First-principles data

At the r²SCAN+rVV10 level, C₂₈H₂₈CdCl₂N₈ (P1̄, no. 2) shows an effective mass of electrons at an angle of 2° to the crystallographic b axis of 1.9 m0, a CB effective mass m_e* at 13° from the a* direction of 4.5 m0 and an electron mass 5° off the ab-plane normal of 13 m0.

At the r²SCAN+rVV10 level, Zn₂CdMgSe₄ (I4̄2m, no. 121) (at 300 kelvin) shows a phonon frequency at which cumulative κ_lat reaches 50% of the total of 33 1/cm and a phonon frequency at which cumulative κ_lat reaches 90% of the total of 92 1/cm.

According to DFT (r2SCAN), HfRu2RhB (P4/mmm) has a volume-normalized absorption cross section of a small nanosphere in water (400–700 nm) of 6.4 μm²/μm³ and a volume-normalized absorption cross section of a small nanosphere in water (700–1350 nm) of 5.0 μm²/μm³.

At the r²SCAN + SOC level, Pd₂CsS₃ (R3̄m, no. 166) shows a valence-band spin splitting of 0.00 meV, a k-linear spin-splitting coefficient of the valence band of 0.00 eV Å, a conduction-band spin splitting of 0.00 meV and a conduction-band spin-splitting constant α of 0.00 eV Å.

According to DFT (r2SCAN), GaAu₂Ba (Pnma, no. 62) has a CIELAB lightness L* of 78, an a* of -1, a CIELAB b* of 6 and a CIELAB chroma C* of 6.

According to r²SCAN + SOC, ScTlGeCl₆ (P312, no. 149) has a valence-band spin splitting of 0.00 meV, a k-linear spin-splitting coefficient of the valence band of 0.06 eV Å and a conduction-band spin splitting of 61 meV.

According to r²SCAN+D3(BJ), Zr₂TaTe₆ (P3̄m1, no. 164) has a minimum optical phonon frequency ω_min at the Γ point (imaginary modes negative) of 20.40 1/cm.

At the DFT (r2SCAN) level, Y3CuGe2 (Pnma) shows an Y 4d partial density of states at the Fermi level per eV per Y atom of 0.78, a Cu 3d partial density of states at the Fermi level per eV per Cu atom of 0.089, a Ge 4s partial density of states at the Fermi level per eV per Ge atom of 0.007 and a Ge 4p partial density of states at the Fermi level per eV per Ge atom of 0.18.

At the DFT (r2SCAN) level, GaSc₂P (Cmcm, no. 63) shows a gallium electric field gradient (V_zz) of -2.50 ×10²¹ V/m², a η of the EFG at Ga of 0.26, a Ga NQCC (absolute value) of 10.3 MHz, a maximum gallium nuclear quadrupole resonance (NQR) frequency of 5.23 MHz, a phosphorus electric field gradient (V_zz) of -2.23 ×10²¹ V/m² and a η of the EFG at P of 0.08.

At the r²SCAN+D3(BJ) level, a sheet of In2Po5 (C2/m) (1 layer) shows a surface EA of 3.6 eV.

At the hybrid DFT (HSE06) level, a Nd_Cd center in SnCdAg₂SeS₃ (Cm, no. 8) (remark: 4f levels left out) shows a (0/1+) charge transition level above the VBM of 1.11 eV and a donor ionization energy (0/1+) of 0.02 eV.

At the r²SCAN+U and HSE06 level, ZnNiScO4 (C2/c) shows a highest polar longitudinal optical phonon frequency of 673 1/cm.

At the r²SCAN+rVV10 level, Sr2CeNpS6 (P21/c) shows a number of 3p electrons per sulfur atom in filled states of 4.8 and a band center ε_3p − E_VBM of occupied S states of -1.93 eV.

According to r²SCAN+rVV10 shifted to the HSE06 gap, Y₂NdK₃Se₆ (C2/m, no. 12) (remark: 4f levels left out) has an E_onset (direct absorption, α = 1/μm) of 3.44 eV, a calculated absorption onset energy minus bandgap of 0.72 eV, an E_onset (direct absorption, α = 10/μm) of 3.56 eV, a coefficient of direct absorption for 589 nm light of 0.00 per μm and a η_max of an ideal 0.5 μm thick solar cell (direct transitions only) of 1.3 %.

According to DFT (r2SCAN), IrCo₁₄Fe (Amm2, no. 38) has a maximum ρλ over the transport axes of 12.1 ×10⁻¹⁶ Ω m² and a degree of spin polarization of the current of 60 %.

According to r²SCAN+rVV10, Cs3H2I3 (P-1) has an energy above the ground-state hull of 49 meV per atom, a cohesive energy per atom of 2.72 eV per atom, a crystallographic density D_x of 4.10 g/cc and a ΔH_f (incl. SOC) of -1.294 eV per atom.

According to PBEsol+D3, O (Cmme, no. 67) has a hole effective mass m_h* harmonically averaged over directions of 2.289 m0.

According to DFT (r2SCAN), Ti4Nb2In3N3 (C2/c) has a niobium electric field gradient (V_zz) of 2.67 ×10²¹ V/m², a η of the EFG at Nb of 0.36, a Nb NQCC (absolute value) of 20.6 MHz and a maximum niobium nuclear quadrupole resonance (NQR) frequency of 3.40 MHz.

At the DFT (r2SCAN) level, NbCr3Ga2C2 (P3m1) shows a MFA critical temperature T_c of 976 K, a Curie–Weiss temperature of -184 K and a bandwidth of the spin-wave dispersion of 494 meV.

At the r²SCAN with HSE06 band edges level, Ni₂P/SiGe (110) (remark: this method failed its lab check) shows an n-SBH of 0.68 eV and a p-SBH of 0.36 eV.

According to DFT (r2SCAN), orthorhombic perovskite GaYO₃ has a ΔE_f of -3.0 eV per atom.

According to DFT (r2SCAN), PtSi/Si (100), with interfacial Li has an interfacial energy γ of 0.49 J/m2.

At the DFT (r2SCAN) level, wolframite-type GaTaO4 (P2/c) (temperature: 300) shows a largest eigenvalue of κ_lat (r2SCAN, phonon BTE, T = 300 K) of 11.83 W m⁻¹ K⁻¹, a direction-averaged phonon thermal conductivity of the isotopically pure crystal at 300 K from the Boltzmann transport equation with r2SCAN of 9.59 W m⁻¹ K⁻¹, a four-phonon contribution to the total scattering rate of heat-carrying phonons at 300 K (BTE, r2SCAN) of 3.5 %, a MFP below which phonons contribute 50% of κ_lat at 300 K (r²SCAN, BTE) of 40.3 nm, a r2SCAN-BTE κ_l ∥ a at 300 K of 10.15 W m⁻¹ K⁻¹ and a BTE-calculated b-direction phonon thermal conductivity κ_ph at 300 K in r2SCAN of 6.82 W m⁻¹ K⁻¹.

According to DFT (r2SCAN), Sc₆GeS₅ (C2/m, no. 12) has an unscreened intraband plasma energy of 4.98 eV, a lowest unscreened intraband plasma energy over electric-field directions of 4.89 eV, a position of the lowest plasmon resonance of 1.75 eV, a spectral width of the transmission window above the plasmon of 0.00 eV, a solar energy absorption of an opaque layer of 46 % and a visible light transmittance of a 10 nm film of 54 %.